First-principles data

* K2CuNbS4 [Fddd]: GGA-PBE cell volume 1761 Å³, number of formula units Z 8
* ordered AlSb0.75As0.25 [P-43m]: GGA-PBE cell volume (8 atoms) 226.7 Å³
* YNi4Ga2Al [R-3m]: SevenNet-0 (machine-learned potential) cell volume (hexagonal axes, Z = 3) 349.5 Å³, volume per atom 14.56 Å³
* MoVS2Se2 [P3m1]: PBE+D3(BJ) cell volume (6 atoms) 108.6 Å³
* HfNiCuAl [F-43m]: SCAN cell volume 221.7 Å³, number of formula units Z 4
* K3Ba2NpO6 [C2/m]: r²SCAN+U cell volume (Z = 2) 461.5 Å³
* Bi2CuTaO6 [P21/c]: r²SCAN cell volume 279.2 Å³, number of atoms in the cell 20
* SrIr2SiP [I4mm]: GGA-PBEsol cell volume (10 atoms) 169.9 Å³, volume per atom 16.99 Å³
* YScGaN3 [P3m1]: PET-OMAD-S (machine-learned potential) cell volume (6 atoms) 69.43 Å³
* Li2PtAu [Fm-3m]: r²SCAN+rVV10 cell volume (16 atoms) 209.4 Å³
* Li2TaSbO6 [P4/m]: PET-OMat-S (machine-learned potential) cell volume (10 atoms) 115.3 Å³
* AgIn3Sb2Te2 [P-4m2]: GGA-PBEsol cell volume 271.0 Å³, number of formula units Z 1
* Mg2Zn3O5 [Cm]: BEEF-vdW cell volume (20 atoms) 249.1 Å³
* Ba8AgAu4 [C2/m]: r²SCAN cell volume 1102 Å³, number of formula units Z 2
* Sr3MoS6 [P21/c]: GGA-PBEsol cell volume (Z = 2) 484.5 Å³, volume per atom 24.23 Å³
* TiSnSi8C10 [R3m]: r²SCAN+rVV10+SOC cell volume (hexagonal axes) 666.3 Å³, number of atoms in the cell 60
* ordered Sr0.5Ca2.5Ga2As4 [C2]: GGA-PBEsol cell volume (36 atoms) 869.8 Å³
* Ti3VC2N2 [Cm]: PET-MAD-S 1.6 (machine-learned potential) cell volume (16 atoms) 153.7 Å³
* ordered LaCo2Si0.5Ge0.5N [Amm2]: GGA-PBEsol cell volume (20 atoms) 276.2 Å³, volume per atom 13.81 Å³
* HfGeS3Se [P3m1]: PBE+D3(BJ) cell volume 127.2 Å³, number of formula units Z 1
* In5Ga2As3Bi4 [R3m]: PET-MAD-S 1.6 (machine-learned potential) cell volume (hexagonal axes, Z = 3) 1353 Å³, volume per atom 32.21 Å³
* V2C [Fd-3m]: GGA-PBEsol cell volume (Z = 16) 515.0 Å³
* Cu2MnSnTe4 [I-42m]: GGA-PBEsol cell volume 450.7 Å³, number of atoms in the cell 16
* LiC [Immm]: PET-OMAD-S+D3(BJ) (machine-learned potential) cell volume 86.90 Å³, number of formula units Z 4, volume per atom 10.86 Å³